DFT results

With r2SCAN, we obtain for NiInNbSe3 (space group P21/m) a density of states at the Fermi energy of 0.13 per eV per atom.

With r2SCAN, we obtain for CaLa12In3 (space group P4/mmm) a net magnetization of 0.005 T and a spin polarization ratio at the Fermi level of 8 %.

With r²SCAN+rVV10 shifted to the HSE06 gap, we obtain for Tl$_3$TeCl (space group No. 12) a principal index of refraction at λ = 589 nm with vibration direction 39° from c of 3.78, a refractive index for 589 nm light polarised parallel to the b-axis of 4.15 and a n (λ = 589 nm, E at 14° to a) of 5.03.

Calculations on CeGdSbI2 (space group P3m1) with HSE06 yield a calculated band-gap energy of 0.00 eV.

With r2SCAN, we obtain for Ti$_6$SiBi$_2$ (space group No. 189) an average volume per atom of 18.6 Å^3/atom.

Calculations on Au$_6$InGe$_2$ (space group No. 12) with r2SCAN yield a Re ε$_r$ at 633 nm wavelength of -22 and an optical dielectric constant (imaginary part, 633 nm) of 23.

Calculations on the O$_\text{Te}$ defect in InSiTe (space group No. 166) (in the growth limit that most favours this defect) with r²SCAN+rVV10 with HSE06 band edges yield a defect formation energy ΔH$_D$,q (q = 0, E$_F$ = E$_V$) of 1.78 eV.

Calculations on 1T-hafnium disulfide (space group No. 164) with r²SCAN+rVV10 yield a shear modulus of elasticity of 27.3 GPa, an elastic modulus (E) of 66.4 GPa, a Poisson's coefficient ν of 0.22, a D$_{calc}$ of 6.00 g/cm³, a bulk modulus under hydrostatic loading of 29.6 GPa and a universal anisotropy index A^U of 5.7. Experimentally, HfS2 (P-3m1) has a density of 6 g/cm³ (hexagonal) and a bulk modulus of 31.9 GPa.

Calculations on Y$_3$Al$_2$Sn$_4$ (space group No. 12) with r2SCAN yield a principal EFG component V$_{zz}$ at the Al site of 1.77 ×10²¹ V/m², an electric field gradient asymmetry η at the aluminum nucleus of 0.65, an unsigned quadrupole coupling constant (QCC) of Al of 6.28 MHz and a highest Al NQR frequency of 1.76 MHz.

With r2SCAN, we obtain for CsPN$_2$ (space group No. 15) a ΔE$_f$ of -0.68 eV/atom.

With r²SCAN+rVV10, we obtain for glassy Zn-Al-Si-Sn-O (cation ratio Zn:Al:Si:Sn = 57:18:18:7) (remark: a learned potential made the glass) a material density of 4.61 g/cm³.

Calculations on OsC4O4Cl2 (space group P42/mnm) with r²SCAN+rVV10 yield an energy above hull (E$_{hull}$) of 148 meV/atom, an atomization energy per atom of 5.64 eV/atom, a D$_{calc}$ of 3.29 g/cm³ and a formation enthalpy with spin-orbit coupling of -0.777 eV/atom.